{"formula": "orthorhombic Ag2AuZn3", "sg": "Fmmm, #69", "xc": "DFT (r2SCAN)", "unit-cell volume (48 atoms) [Å³]": 759.4}
{"formula": "tetragonal IrNi2Cu2Al5", "sg": "P4mm, #99", "xc": "PET-OMat-S (machine-learned potential)", "unit-cell volume (Z = 1) [Å³]": 128.4}
{"formula": "BaCuAs", "sg": "P-6m2", "xc": "DFT (r2SCAN)", "unit-cell volume [Å³]": 75.07, "number of atoms in the cell": 3}
{"formula": "hexagonal Hf3Zr3CoIn2", "sg": "P-62m, #189", "xc": "DFT (r2SCAN)", "unit-cell volume [Å³]": 189.5, "number of atoms in the cell": 9}
{"formula": "trigonal Au2BiI", "sg": "P3m1, #156", "xc": "DFT (r2SCAN)", "unit-cell volume (4 atoms) [Å³]": 125.1}
{"formula": "rock-salt tin selenide", "sg": "Fm-3m, #225", "xc": "DFT (r2SCAN)", "unit-cell volume [Å³]": 217.7, "number of atoms in the cell": 8}
{"formula": "Sc4SiGeS2", "sg": "P2/m", "xc": "MACE-MPA-0 (machine-learned potential)", "unit-cell volume [Å³]": 153.4, "number of formula units Z": 1}
{"formula": "rock-salt strontium oxide", "sg": "Fm-3m, #225", "xc": "DFT-PBEsol", "unit-cell volume [Å³]": 134.5, "number of formula units Z": 4}